With PET-OMAD-S (machine-learned potential), we obtain for ordered ZnS₀.₂Te₀.₈ [I4̄m2] a Hill shear modulus of 25.15 GPa, a Hill Young's modulus E_H of 65.06 GPa, an elastic stiffness constant C11 of 93.09 GPa, an elastic stiffness constant C12 of 23.71 GPa, an elastic stiffness constant C13 of 41.65 GPa and an elastic stiffness constant C33 of 73.01 GPa.

Calculations on Au₂Zn₂Al [Cmc2₁] with PET-OMat-S (machine-learned potential) yield a Hill shear modulus of 27.14 GPa, a Hill Young's modulus E_H of 73.07 GPa, a VRH Poisson's ratio of 0.346, a v_L (polycrystal) of 3.257 km/s, a S-wave velocity of the polycrystalline material of 1.581 km/s and a Debye temperature from elastic constants of 206.2 K.

With EAM (force field), we obtain for Fe2Co2Al [R-3m] a Hill shear modulus of 67.35 GPa, a Hill Young's modulus E_H of 176.0 GPa, an elastic stiffness constant C11 of 275.6 GPa, an elastic stiffness constant C12 of 109.5 GPa, an elastic stiffness constant C13 of 85.89 GPa and an elastic stiffness constant C33 of 254.8 GPa.

With PET-OMAD-S+D3(BJ) (machine-learned potential), we obtain for MgHgZn₂Te₄ [Aem2] a Hill shear modulus of 15.54 GPa, a Hill Young's modulus E_H of 42.04 GPa, a largest normal-mode wavenumber at the simulation cell's Brillouin-zone center of 268.4 cm-1, a ΔE vs. I4̄2m order of -3.871 meV atom⁻¹, a VRH Poisson's ratio of 0.353 and a v_L (polycrystal) of 3.359 km/s.

With MACE-MPA-0 (machine-learned potential), we obtain for CoCu₈ [I4/mmm] a Hill shear modulus of 50.75 GPa, a Hill Young's modulus E_H of 135.2 GPa, an elastic stiffness constant C11 of 221.3 GPa, an elastic stiffness constant C12 of 60.79 GPa, an elastic stiffness constant C13 of 119.6 GPa and an elastic stiffness constant C33 of 164.3 GPa.

With PET-OMAD-S (machine-learned potential), we obtain for ordered MgS₀.₅Te₀.₅ [P3m1] a Hill shear modulus of 11.15 GPa, a Hill Young's modulus E_H of 30.75 GPa, an elastic stiffness constant C11 of 61.51 GPa, an elastic stiffness constant C12 of 36.80 GPa, an elastic stiffness constant C13 of 31.44 GPa and an elastic stiffness constant C33 of 60.48 GPa.

With PET-OMat-S (machine-learned potential), we obtain for TiWPtSi₃ [Amm2] a Hill shear modulus of 54.54 GPa, a Hill Young's modulus E_H of 146.7 GPa, a VRH Poisson's ratio of 0.345, a v_L (polycrystal) of 4.894 km/s, a S-wave velocity of the polycrystalline material of 2.379 km/s and a Debye temperature from elastic constants of 325.0 K.

With GGA-PBEsol, we obtain for ordered MoAs₁.₇₅P₀.₂₅ [P3m1] a Hill shear modulus of 57.81 GPa, a Hill Young's modulus E_H of 149.6 GPa, a largest normal-mode wavenumber at the simulation cell's Brillouin-zone center of 420.6 cm-1, an excess enthalpy over a mechanical mixture of P6̄m2 MoAs₂ and P6̄m2 MoP₂ of 6.479 meV atom⁻¹, a VRH Poisson's ratio of 0.294 and a v_L (polycrystal) of 5.260 km/s.

Calculations on Nb5Ni [P4/mmm] with SevenNet-l3i5 (machine-learned potential) yield a Hill shear modulus of 33.01 GPa, a Hill Young's modulus E_H of 93.00 GPa, an elastic stiffness constant C11 of 231.0 GPa, an elastic stiffness constant C12 of 141.6 GPa, an elastic stiffness constant C13 of 146.2 GPa and an elastic stiffness constant C33 of 201.0 GPa.

Calculations on Ni₄ZnGaN₂ [P6̄m2] with PET-OMat-S (machine-learned potential) yield a Hill shear modulus of 49.95 GPa, a Hill Young's modulus E_H of 134.9 GPa, an elastic stiffness constant C11 of 190.8 GPa, an elastic stiffness constant C12 of 111.0 GPa, an elastic stiffness constant C13 of 131.8 GPa and an elastic stiffness constant C33 of 248.6 GPa.

With MACE-MPA-0 (machine-learned potential), we obtain for MoRuAl [P6̄m2] a Hill shear modulus of 51.72 GPa, a Hill Young's modulus E_H of 145.5 GPa, an elastic stiffness constant C11 of 398.2 GPa, an elastic stiffness constant C12 of 247.5 GPa, an elastic stiffness constant C13 of 165.3 GPa and an elastic stiffness constant C33 of 389.5 GPa.

Calculations on InGeTe₂ [P4/mmm] with SevenNet-0 (machine-learned potential) yield a Hill shear modulus of 24.11 GPa, a Hill Young's modulus E_H of 62.44 GPa, an elastic stiffness constant C11 of 80.51 GPa, an elastic stiffness constant C12 of 54.65 GPa, an elastic stiffness constant C13 of 15.03 GPa and an elastic stiffness constant C33 of 126.2 GPa.

With PET-OMat-S (machine-learned potential), we obtain for La₅Ga [Cmmm] a Hill shear modulus of 10.69 GPa, a Hill Young's modulus E_H of 28.75 GPa, a VRH Poisson's ratio of 0.345, a v_L (polycrystal) of 2.632 km/s, a S-wave velocity of the polycrystalline material of 1.281 km/s and a Debye temperature from elastic constants of 134.3 K.

With PET-OMat-S (machine-learned potential), we obtain for Al₅N₂P₂Bi [I4̄m2] a Hill shear modulus of 20.86 GPa, a Hill Young's modulus E_H of 57.87 GPa, an elastic stiffness constant C11 of 148.5 GPa, an elastic stiffness constant C12 of 63.66 GPa, an elastic stiffness constant C13 of 60.58 GPa and an elastic stiffness constant C33 of 109.9 GPa.

With PET-OMat-S (machine-learned potential), we obtain for Mo₃Ta₅ [P4/mmm] a Hill shear modulus of 55.54 GPa, a Hill Young's modulus E_H of 153.2 GPa, an elastic stiffness constant C11 of 325.9 GPa, an elastic stiffness constant C12 of 155.4 GPa, an elastic stiffness constant C13 of 156.9 GPa and an elastic stiffness constant C33 of 320.5 GPa.

With PET-OMat-S (machine-learned potential), we obtain for K₃Na₆AsP₂ [Immm] a Hill shear modulus of 11.33 GPa, a Hill Young's modulus E_H of 28.81 GPa, a largest normal-mode wavenumber at the simulation cell's Brillouin-zone center of 202.7 cm-1, an excess enthalpy over a mechanical mixture of Fm3̄m KNa₂P and Fm3̄m KNa₂As of 1.142 meV atom⁻¹, a VRH Poisson's ratio of 0.272 and a v_L (polycrystal) of 4.049 km/s.